Simulation summary

| Formula | Space group | experiment | Theory | Bulk modulus [GPa] |
|---|---|---|---|---|
| Cu2ZrTe3 | No. 12 | - | r²SCAN+rVV10 | 49 |
| LiSr3As2H | No. 62 | - | DFT-r2SCAN | 42 |
| MgRhTeO6 | No. 163 | - | DFT-r2SCAN | 136 |
| Lu12Ta3WO28 | P1 | - | DFT-r2SCAN | 159 |
| Ti6VGa | No. 38 | - | DFT-r2SCAN | 110 |
| BaMgS2O8 | No. 148 | - | DFT-PBEsol | 55 |
| VCrAlGe | No. 216 | - | DFT-r2SCAN | 107 |
| ScSb5Se3Te6 | No. 8 | - | MACE-MPA-0+D3(BJ) (machine-learned potential) | 31 |
| D03-ordered Fe3Co | - | - | DFT-r2SCAN | 202 |
| CoRh2Pt5 | No. 69 | - | DFT-r2SCAN | 240 |
| Ti6Al2O | No. 225 | - | DFT-r2SCAN | 142 |
| Ba5CrN5 | No. 12 | - | r²SCAN+rVV10 | 38 |
| MgPt4Ni2Pd2 | Imm2 | - | MACE-MPA-0 (machine-learned potential) | 180 |
| CaNi6Zn6 | Immm | - | DFT-r2SCAN | 131 |
| TiGeAs | No. 129 | - | DFT-r2SCAN | 122 |
| PdAu3 | I4/mmm | - | DFT-r2SCAN | 161 |
| La14YAl | No. 123 | - | DFT-r2SCAN | 26 |
| La3Ni6Zn5 | No. 71 | - | DFT-r2SCAN | 92 |
| Nb5Si3N | P63/mcm | - | DFT-r2SCAN | 217 |
| Ba2Bi | No. 139 | - | r²SCAN+rVV10 | 25 |
| CuSe3Br | Pmna | - | revPBE+D3, Reuss's bound, as under hydrostatic pressure | 26 |
| MgF2 (magnesium fluoride) | No. 74 | MgF2 (rutile, P42/mnm): bulk modulus = 99.63 GPa (single crystal, 298 K, isothermal, Hill average from single-crystal constants, ultrasonic pulse) | DFT-r2SCAN | 54 |
| (C4H6O2N2)(C2H2O4)·2H2O | P-1 | - | r²SCAN+rVV10 | 21 |
| Sr2Zn3 | No. 63 | - | DFT-r2SCAN | 31 |
| Ca2Ir4Ga3Al | P-4m2 | - | DFT-r2SCAN | 132 |
| HfZr2Zn3 | No. 123 | - | DFT-r2SCAN | 119 |
| alpha-vanadium(V) oxide | No. 59 | bulk modulus = 50 GPa | r²SCAN+D4 | 74 |
| RhAlSb | F-43m | - | DFT-PBEsol | 132 |
| Ni4CuZn5 | No. 123 | - | DFT-r2SCAN | 161 |
| AgRhSe2 | No. 166 | - | DFT-r2SCAN | 81 |
| CrB-type YSi | Cmcm | - | DFT-r2SCAN | 93 |
| Ba4ZrNb9O18 | I4/mmm | - | DFT-r2SCAN | 191 |